DFT results

| Compound | Space group | Case | Functional | Vibrational entropy at 300 K from SCPH with an r2SCAN-corrected machine-learning potential [J/(mol K)] | SCPH stabilisation temperature with a machine-learned force field corrected to the r2SCAN level [K] | Lattice anharmonicity σ at 300 K (SCPH with an r²SCAN-corrected force field, zero-point effects omitted) |
|---|---|---|---|---|---|---|
| HfNb4C4N | I4/mmm | temperature: 300 | self-consistent phonons (a learned potential corrected by r2SCAN, on DFT's structure as the potential relaxed it when warm) | 191 | 0.0 | 0.19 |
| KCuS (potassium copper sulfide) | Cmcm | temperature: 300 | self-consistent phonons (a learned potential corrected by r2SCAN+rVV10, on DFT's structure as the potential relaxed it when warm) | 112.5 | 0.0 | 0.29 |